Computed values

compound & space group & case & measured & theory & remark & result \\
\hline
hexagonal Co3NbB2 & P6/mmm & - & - & r²SCAN & - & width of hyperbolic range 0.00 eV; mean interband ε2 from 800 to 2500 nm 40 \\
La2RuPt3P4 & P-4m2 & - & - & r²SCAN & - & energy of formation -1.10 eV per atom \\
D023 titanium trialuminide & I4/mmm & - & TiAl3 (tI8, I4/mmm): bulk modulus = 105.6 GPa (polycrystal, average of single-crystal constants) & r²SCAN & - & bulk modulus 116 GPa \\
Sc3RhNi2 & P4/mmm & - & - & MACE-MPA-0 (machine-learned potential) & - & energy of formation -0.67 eV per atom \\
monoclinic Zn2Cu3Y2 & C2/m & - & - & r²SCAN & - & volume 17.6 Å³ per atom \\
trigonal Pb6Se5Te & P-3m1 & - & - & r²SCAN & - & energy of formation -0.65 eV per atom \\
orthorhombic Hf(SO4)2·4H2O & Fddd & - & - & r2SCAN + SOC & - & valence spin splitting 0.00 meV; valence spin splitting coefficient α 0.00 eV Å; conduction spin splitting 0.00 meV; conduction spin splitting coefficient α 0.00 eV Å \\
Pd5B2 & C2/c & - & - & r²SCAN & - & electrons per atom (filled shells, Pd 4d) 9.2; band centre from the Fermi level (filled shells, Pd 4d) -3.29 eV; electrons per atom (filled shells, B 2p) 2.3; band centre from the Fermi level (filled shells, B 2p) -4.69 eV \\
orthorhombic Nb2ZrC3 & Immm & - & - & r²SCAN & - & theoretical band gap 0.00 eV \\
tetragonal Sn2Mg2Sr & P4/nmm & neutral tin antisite on the magnesium site (5-fold site), simulation box of 30 atoms & - & HSE & - & density of states within about 0.4 eV of the Fermi level 0.192 states/eV per atom \\
C8H12Cl6N6O2Sn & P-1 & - & - & r2SCAN+rVV10 & - & mean Bader basin volume (Sn) 12.3 Å³; mean Bader basin volume (C) 7.7 Å³; mean Bader basin volume (O) 16.6 Å³; mean Bader basin volume (N) 14.2 Å³; mean Bader basin volume (H) 3.6 Å³; mean Bader basin volume (Cl) 31.1 Å³ \\
LaPb3(100) deposited on Bi4Ge3O12(100) & - & - & - & r2SCAN+rVV10 & this method failed a lab check: work of separation & work of separation 1.95 J/m² \\
orthorhombic NiNd2BaO5 & Immm & absolute temperature 300 K & - & r2SCAN+U & - & frequency below which heat is carried (50%) 71 cm-1; frequency below which heat is carried (90%) 293 cm-1 \\
orthorhombic HgCuTeBr & Pmma & - & - & r²SCAN & - & theoretical Kane energy of the transition across the least direct gap 0.00 eV \\
rhombohedral Zr4HfSc3N8 & R-3m & - & - & r²SCAN & - & permittivity at 633 nm (ε1) -7.5; permittivity at 633 nm (ε2) 1.4 \\
NaCdVO4 & Cmcm & - & - & r2SCAN shifted to the HSE06 gap & - & refractive index at long wavelengths 1.94; electronic permittivity 3.77; refractive index at 589 nm 1.99; birefringence at long wavelengths 0.046; birefringence at 589 nm 0.048; Abbe number 27 \\
monoclinic Al5Ga2 & C2/c & - & - & r²SCAN & - & volume 16.6 Å³ per atom \\
tetragonal GeO2(110) deposited on SiSe2(010) & - & - & - & r2SCAN+rVV10 & - & work of separation 0.308 J/m²; shortest distance across 3.23 Å; interface dipole 0.264 eV \\
cubic Re2TaTi & Fm-3m & - & - & r²SCAN & - & net moment 0.00 μB per atom \\
orthorhombic AlSc2YN4 & Cmmm & phosphorus substitutional on nitrogen (next to 1 Al, 4 Sc and 1 Y), site fraction 1/16 & - & DFT-LDA & doubtful: it includes the strain energy of another functional's geometry & substitution energy 3.79 eV \\
monoclinic Al4N3P & Cm & - & - & DFT-LDA & - & theoretical smallest direct gap 0.482 eV \\
tetragonal GaAg2BaGe & I4mm & - & - & r²SCAN & - & energy of formation -0.35 eV per atom \\
monoclinic Si2STeSe2 & Cm & - & - & PET-OMAD-S+D3(BJ) (machine-learned potential) & - & volume 25.6 Å³ per atom \\
tetragonal Ga8P2As4BiSb & I-42m & - & - & HSE & - & theoretical smallest direct gap 0.782 eV \\
orthorhombic silica & Cmc2_1 & - & - & r²SCAN & - & highest polar longitudinal frequency 1270 cm-1 \\
monoclinic Na3Fr2Cl5 & C2/m & - & - & GGA-PBEsol & - & energy of formation -1.86 eV per atom \\
hexagonal Ga3RuZr2 & P6_3/mmc & - & - & r²SCAN & - & bulk modulus 151 GPa \\
Ca3MnN4 & Pnma & - & - & r²SCAN & - & field gradient Vzz (Mn) -3.10 ×10²¹ V/m²; field gradient's asymmetry (Mn) 0.47; quadrupole coupling size (Mn) 24.8 MHz; highest NQR line (Mn) 7.14 MHz \\
LaGaO3/PbZr0.5Ge0.5O3 on PbZr0.5Ge0.5O3(001) & - & - & - & a dielectric-dependent hybrid + SOC & - & hole barrier from the first layer into the second -0.856 eV; theoretical first layer's gap 5.473 eV; theoretical second layer's gap 3.348 eV \\
monoclinic GaPoBr & P2_1/c & bromine vacancy defect, growth conditions most conducive to defect formation & - & r2SCAN+rVV10 with HSE06 band edges & - & formation energy with Fermi level at valence band top (charge +1) 0.22 eV; formation energy with Fermi level at valence band top (charge 0) 1.32 eV; formation energy with Fermi level at valence band top (charge -1) 2.55 eV \\
monoclinic Au3Ag8Pd & P2/m & - & - & r²SCAN & - & states at Fermi level with spin-orbit coupling 0.25 per eV per atom \\
monoclinic Re2NaRbO8 & C2/m & - & - & r2SCAN shifted to the HSE06 gap & - & refractive index at long wavelengths 1.82; electronic permittivity 3.30; refractive index at 589 nm 1.85; birefringence at long wavelengths 0.021; birefringence at 589 nm 0.023; Abbe number 32 \\